DFT results

| Compound | Space group | Method | Unit cell volume (Z = 1) [Å³] | Volume per atom [Å³] |
|---|---|---|---|---|
| PbRbSbCl6 | P312, #149 | DFT-r2SCAN | 321.6 | 35.73 |